DFT results

revPBE+D3 run on C14 TiCr2 (P63/mmc) finished: Ti spin moment = 0.00 μ_B, Cr spin moment = 0.00 μ_B